{"formula": "C2 Ta2 Zr1", "sg": "Immm", "xc": "DFT-r2SCAN", "unit cell volume [Å³]": 139.5, "number of atoms in the cell": 10, "volume per atom [Å³]": 13.95}
{"formula": "Zr4CoPt", "sg": "P4/mcc", "xc": "DFT-PBEsol", "cell volume [Å³]": 224.1, "number of formula units Z": 2, "volume per atom [Å³]": 18.68}